Cs<sub>4</sub>Pb<sub>3</sub>F<sub>10</sub> [I4/mmm, #139]; r2SCAN shifted to the HSE06 gap + spin-orbit coupling; n(0): 1.69; high-frequency relative permittivity: 2.86; real refractive index (589 nm): 1.74; long-wavelength refractive-index anisotropy: 0.007; birefringence Δn at 589 nm: 0.013; V-number: 18
amorphous Zr21Si10Te69 oxide; r2SCAN+rVV10 (remark: a learned potential made the glass); mass density ρ<sub>m</sub>: 5.07 g/cm^3
Co<sub>5</sub>PdTe<sub>12</sub> [C2/m, #12]; r2SCAN+rVV10; number of electrons in occupied 3d states per Co atom: 8.0; mean energy of the filled cobalt 3d states measured from the Fermi level: -1.62 eV; number of electrons in occupied 4d states per Pd atom: 9.1; mean energy of the filled palladium 4d states measured from the Fermi level: -3.98 eV; number of electrons in occupied 5s states per Te atom: 1.9; mean energy of the filled tellurium 5s states measured from the Fermi level: -11.50 eV
Co<sub>3</sub>Ga [Fm-3m, #225]; DFT-LDA; DOS within ~0.2 eV of E<sub>F</sub>: 1.366 states/eV per atom; mean magnitude of the group velocity on the Fermi surface: 1.977 10⁵ m/s; spin polarisation in the vicinity of the Fermi level: -65.97 %; maximum site-projected spin moment: 1.630 μB
Ni<sub>3</sub>Mn<sub>3</sub>S<sub>8</sub> [R-3m, #166]; r2SCAN meta-GGA; K<sub>0</sub>: 74 GPa
Cu<sub>2</sub>ZnO<sub>4</sub> [I4<sub>1</sub>/amd, #141], temp. 300 K; r2SCAN meta-GGA; median MFP of heat-carrying phonons: 50 nm; median velocity of the phonons responsible for heat conduction: 3.5 km/s; median τ<sub>ph</sub> (heat carriers): 15 ps
CrCu<sub>2</sub>ZnN [P4/mmm, #123]; DFT-LDA; DOS within ~0.2 eV of E<sub>F</sub>: 0.516 states/eV per atom; spin polarisation in the vicinity of the Fermi level: 20.98 %; maximum site-projected spin moment: 0.825 μB; magnetocrystalline anisotropy energy E<sub>MCA</sub> (positive favors an easy axis): -0.009 meV/atom; K<sub>MCA</sub> (> 0 for an easy axis): -0.127 MJ/m³; orbital part of the moment on the most strongly magnetic element: -0.004 μB
tin diselenide (0001) on an orthorhombic barium titanate (100) substrate; r2SCAN+rVV10; work of separation per unit area: 0.44 J m⁻²; minimum distance across the interface d<sub>min</sub>: 3.36 Å
Bi<sub>2</sub>CdCoO<sub>6</sub> [P1, #1]; r2SCAN+U; energy separation to the next valence band of the same spin: 0.04 eV
MnSb<sub>2</sub>F<sub>8</sub> [C2/m, #12]; r2SCAN+U+rVV10 and HSE06; max. polar LO freq.: 596 cm^-1
TlCrIO6 [C2], spins parallel; DFT (PBEsol); maximum site-projected spin moment: 1.810 μB
Rb2LiRhCl6 [P-3m1]; r2SCAN + spin-orbit coupling; valence-band spin splitting Δ<sub>v</sub>: 0.00 meV; valence-band spin-splitting constant: 0.00 eV Å; conduction-electron spin splitting: 0.00 meV; CB spin-splitting coefficient α: 0.00 eV Å
C<sub>6</sub>H<sub>11</sub>Cd<sub>2</sub>Cl<sub>5</sub>N<sub>2</sub>O<sub>3</sub> [P-1, #2]; r2SCAN+rVV10; mean Bader charge on nitrogen atoms: -1.35 e; mean Bader charge on hydrogen atoms: 0.27 e; mean Bader charge on cadmium atoms: 1.23 e; mean Bader charge on carbon atoms: 0.71 e; mean Bader charge on oxygen atoms: -1.24 e; mean Bader charge on chlorine atoms: -0.66 e
UZnCaO5 [Pnma, orthorhombic]; r2SCAN meta-GGA; crystallographic density D<sub>x</sub>: 5.60 g/cm^3; energy relative to the most stable decomposition products: 146 meV/atom; energy of cohesion: 5.77 eV/atom
LiNbO3-type zinc metagermanate; MS-B86bl; average volume per atom: 10 Å³/atom
CuAlCr4Se8 [F-43m]; r2SCAN meta-GGA; theoretical minimum direct energy gap: 0.66 eV
Fe<sub>6</sub>Co [I4/mmm, #139]; r2SCAN meta-GGA; average volume per atom: 12 Å³/atom
Ba4YCuW2O12 [P4/mmm]; r2SCAN meta-GGA; heat of formation: -2.9 eV/atom
MgHfN<sub>2</sub> [R-3m, #166], -0.5% [0001] uniaxial strain; HSE06 hybrid DFT; theoretical minimum vertical band gap: 3.175 eV
Al<sub>0.3125</sub>Ga<sub>0.6875</sub>As<sub>0.0625</sub>P<sub>0.9375</sub>/In<sub>x</sub>Al<sub>1−x</sub>P (x = 0.125), coherently strained to (110)-oriented In<sub>0.125</sub>Al<sub>0.875</sub>P; HSE06 + spin-orbit coupling; barrier height for electrons going from the first layer to the second layer: -0.325 eV; barrier height for holes going from the first layer to the second layer: 0.384 eV; theoretical energy gap of the first layer: 2.15 eV; theoretical energy gap of the second layer: 2.21 eV
CoRh<sub>2</sub>Pt [P4/mmm, #123]; r2SCAN meta-GGA; heat of formation: -0.1 eV/atom
C<sub>10</sub>H<sub>15</sub>LiO<sub>2</sub>S [P-1, #2]; r2SCAN+rVV10; heat of formation: -0.2 eV/atom
NaErS<sub>2</sub> [R-3m, #166], temp. 600 K; r2SCAN meta-GGA; median group speed of heat-carrying modes in the direction of best heat conduction: 1.6 km/s; median lifetime of heat-carrying phonons along the direction of highest thermal conductivity: 3.9 ps
Fe<sub>2</sub>CoNi<sub>4</sub> [Imm2, #44]; PET-OMat-S (machine-learned potential); arithmetic mean of the Voigt and Reuss shear moduli: 79.01 GPa; isotropic Young's modulus in the Voigt–Reuss–Hill (VRH) scheme: 206.1 GPa; Poisson's ratio (Voigt–Reuss–Hill average): 0.304; polycrystalline longitudinal sound velocity: 5.679 km/s; shear sound speed (polycrystalline): 3.014 km/s; θ<sub>D</sub> from the mean sound velocity: 450.1 K